Simulation summary

Formula	Symmetry	Case	Theory	Remark	Result
alpha-alumina	R-3c, rhombohedral	nitrogen–fluorine complex (N<sub>O</sub>–F<sub>O</sub>)	DFT (r2SCAN)	F_O–N_O(+4) may not be converged; the host may rearrange around F_O–N_O(+4)	pair binding energy (positive means attraction) for (F<sub>O</sub>–N<sub>O</sub>)<sup>4+</sup> formed from F<sub>O</sub><sup>+</sup> + N<sub>O</sub><sup>3+</sup> -1.01 eV
beta-Ga2O3	C2/m	N on O's site next to interstitial Li	PBE0	-	pair binding energy (positive means attraction) for (N<sub>O</sub>–Li<sub>i</sub>)<sup>2+</sup> formed from N<sub>O</sub><sup>+</sup> + Li<sub>i</sub><sup>+</sup> -0.18 eV; pair binding energy (positive means attraction) for (N<sub>O</sub>–Li<sub>i</sub>)<sup>+</sup> formed from N<sub>O</sub><sup>0</sup> + Li<sub>i</sub><sup>+</sup> 0.02 eV; pair binding energy (positive means attraction) for (N<sub>O</sub>–Li<sub>i</sub>)<sup>0</sup> formed from N<sub>O</sub><sup>-</sup> + Li<sub>i</sub><sup>+</sup> 0.56 eV
wurtzite gallium nitride	-	beryllium–beryllium complex (Be<sub>i</sub>–Be<sub>Ga</sub>)	hybrid DFT (HSE06)	-	pair binding energy (positive means attraction) for (Be<sub>Ga</sub>–Be<sub>i</sub>)<sup>+</sup> formed from Be<sub>Ga</sub><sup>-</sup> + Be<sub>i</sub><sup>2+</sup> 1.98 eV
cubic indium phosphide	F-43m, cubic	silicon–selenium complex (Si<sub>In</sub>–Se<sub>P</sub>)	hybrid DFT (HSE06)	-	pair binding energy (positive means attraction) for E<sub>F</sub> at the VBM -0.58 eV; pair binding energy (positive means attraction) for E<sub>F</sub> at midgap -0.58 eV; pair binding energy (positive means attraction) for E<sub>F</sub> at the CBM -0.58 eV; pair binding energy (positive means attraction) for neutral pair from neutral constituents -0.58 eV
bixbyite In2O3	Ia-3	Ti on In's site next to a vacancy of In	DFT (r2SCAN)	-	pair binding energy (positive means attraction) for (Ti<sub>In</sub>–v<sub>In</sub>)<sup>2-</sup> formed from Ti<sub>In</sub><sup>+</sup> + v<sub>In</sub><sup>3-</sup> 1.56 eV
baddeleyite-type hafnium oxide	-	scandium–nitrogen complex (Sc<sub>Hf</sub>–N<sub>O</sub>)	PBE0	-	pair binding energy (positive means attraction) for (N<sub>O</sub>–Sc<sub>Hf</sub>)<sup>+</sup> formed from N<sub>O</sub><sup>2+</sup> + Sc<sub>Hf</sub><sup>-</sup> 0.86 eV; pair binding energy (positive means attraction) for (N<sub>O</sub>–Sc<sub>Hf</sub>)<sup>2-</sup> formed from N<sub>O</sub><sup>-</sup> + Sc<sub>Hf</sub><sup>-</sup> -0.39 eV
Si2N2O	Cmc21	F on O's site next to a vacancy of N	DFT (r2SCAN)	F_O–v_N can rearrange into a lower defect; v_N can rearrange into a lower defect	pair binding energy (positive means attraction) for (F<sub>O</sub>–v<sub>N</sub>)<sup>2+</sup> formed from F<sub>O</sub><sup>+</sup> + v<sub>N</sub><sup>+</sup> -0.60 eV; pair binding energy (positive means attraction) for (F<sub>O</sub>–v<sub>N</sub>)<sup>2-</sup> formed from F<sub>O</sub><sup>-</sup> + v<sub>N</sub><sup>-</sup> 0.05 eV
beta-silicon nitride	P6<sub>3</sub>/m, hexagonal	boron–aluminum complex (B<sub>Si</sub>–Al<sub>Si</sub>)	hybrid DFT (HSE06)	-	pair binding energy (positive means attraction) for E<sub>F</sub> at midgap -0.56 eV; pair binding energy (positive means attraction) for E<sub>F</sub> at the CBM -0.56 eV; pair binding energy (positive means attraction) for neutral pair from neutral constituents 0.84 eV
monoclinic ZrO2	P21/c	Ta on Zr's site next to interstitial H	PBE0	-	pair binding energy (positive means attraction) for (Ta<sub>Zr</sub>–H<sub>i</sub>)<sup>2+</sup> formed from Ta<sub>Zr</sub><sup>+</sup> + H<sub>i</sub><sup>+</sup> -0.11 eV; pair binding energy (positive means attraction) for (Ta<sub>Zr</sub>–H<sub>i</sub>)<sup>0</sup> formed from Ta<sub>Zr</sub><sup>+</sup> + H<sub>i</sub><sup>-</sup> 0.47 eV; pair binding energy (positive means attraction) for (Ta<sub>Zr</sub>–H<sub>i</sub>)<sup>-</sup> formed from Ta<sub>Zr</sub><sup>0</sup> + H<sub>i</sub><sup>-</sup> 0.13 eV
2H-MoS2	P63/mmc	C on S's site next to Ta on Mo's site	hybrid DFT (HSE06)	-	pair binding energy (positive means attraction) for (C<sub>S</sub>–Ta<sub>Mo</sub>)<sup>-</sup> formed from C<sub>S</sub><sup>0</sup> + Ta<sub>Mo</sub><sup>-</sup> -0.18 eV; pair binding energy (positive means attraction) for (C<sub>S</sub>–Ta<sub>Mo</sub>)<sup>2-</sup> formed from C<sub>S</sub><sup>-</sup> + Ta<sub>Mo</sub><sup>-</sup> -0.74 eV
diamond (carbon)	-	hydrogen–magnesium complex (H<sub>i</sub>–Mg<sub>C</sub>)	hybrid DFT (HSE06)	-	pair binding energy (positive means attraction) for E<sub>F</sub> at the VBM 1.95 eV; pair binding energy (positive means attraction) for E<sub>F</sub> at midgap 3.70 eV; pair binding energy (positive means attraction) for E<sub>F</sub> at the CBM -0.06 eV; pair binding energy (positive means attraction) for neutral pair from neutral constituents 3.61 eV
diamond-cubic germanium	-	silicon–aluminum complex (Si<sub>Ge</sub>–Al<sub>Ge</sub>)	hybrid DFT (HSE06)	-	pair binding energy (positive means attraction) for E<sub>F</sub> at the VBM -0.04 eV; pair binding energy (positive means attraction) for E<sub>F</sub> at midgap -0.04 eV; pair binding energy (positive means attraction) for E<sub>F</sub> at the CBM -0.04 eV; pair binding energy (positive means attraction) for neutral pair from neutral constituents -0.04 eV
ZrSiO4	I41/amd	F on O's site next to P on Si's site	hybrid DFT (HSE06)	-	pair binding energy (positive means attraction) for (F<sub>O</sub>–P<sub>Si</sub>)<sup>2+</sup> formed from F<sub>O</sub><sup>+</sup> + P<sub>Si</sub><sup>+</sup> -1.16 eV
zinc-blende cadmium telluride	-	sodium–sodium complex (Na<sub>Cd</sub>–Na<sub>Cd</sub>)	hybrid DFT (HSE06)	a lower state of Na_Cd–Na_Cd(0) may be missing	pair binding energy (positive means attraction) for E<sub>F</sub> at the VBM 0.90 eV; pair binding energy (positive means attraction) for neutral pair from neutral constituents 0.90 eV
hexagonal lanthanum oxide	-	oxygen–germanium complex (O<sub>i</sub>–Ge<sub>La</sub>)	PBE0	-	pair binding energy (positive means attraction) for (Ge<sub>La</sub>–O<sub>i</sub>)<sup>2+</sup> formed from Ge<sub>La</sub><sup>+</sup> + O<sub>i</sub><sup>+</sup> 0.32 eV; pair binding energy (positive means attraction) for (Ge<sub>La</sub>–O<sub>i</sub>)<sup>+</sup> formed from Ge<sub>La</sub><sup>+</sup> + O<sub>i</sub><sup>0</sup> -0.03 eV; pair binding energy (positive means attraction) for (Ge<sub>La</sub>–O<sub>i</sub>)<sup>-</sup> formed from Ge<sub>La</sub><sup>+</sup> + O<sub>i</sub><sup>2-</sup> 1.18 eV
zinc-blende ZnSe	F-43m, cubic	zinc–selenium divacancy (v<sub>Zn</sub>–v<sub>Se</sub>)	hybrid DFT (HSE06)	the host may rearrange around v_Se–v_Zn(+2); the host may rearrange around v_Zn(+1)	pair binding energy (positive means attraction) for E<sub>F</sub> at the VBM 0.93 eV